First-principles data

[DFT-PBE] zinc-blende GaBi (F-43m): conventional cell volume (Z = 4) = 269.0 Å³, volume per atom = 33.62 Å³
[PBEsol+SOC] AuBe (Pm-3m): cell volume V (Z = 1) = 24.98 Å³
[DFT (r2SCAN)] Ge2NiPd2Ru (P4_2/nmc): unit cell volume = 173.1 Å³, number of formula units Z = 2
[DFT (r2SCAN)] Cu2F2SSeSr2 (P4mm): unit cell volume (8 atoms) = 139.8 Å³